Simulation summary

Nb3Mn3ZnSi2 (P-62c, hexagonal) by DFT (r2SCAN) -> volumetric mass density 7.01 g cm⁻³, E_compound − E_competing phases 47 meV per atom, cohesive energy (E_coh) 4.84 eV/atom, N(EF) 0.37 per eV per atom
Imm2 Cu2SnTe3(010)/R3m InGaZnO4(11-20) junction by r2SCAN+rVV10 (remark: this method failed a lab check: work of separation) -> work of separation 0.441 J m⁻²